DFT results

Ti2PtAl3 (P3m1)
functional: HSE06
remark: without LO-TO splitting
highest zone-center phonon frequency: 368 cm⁻¹

ordered ZnSe0.5Te0.5 (No. 26)
functional: PET-OMat-S (machine-learned potential)
remark: without LO-TO splitting
highest zone-center phonon frequency: 197 cm⁻¹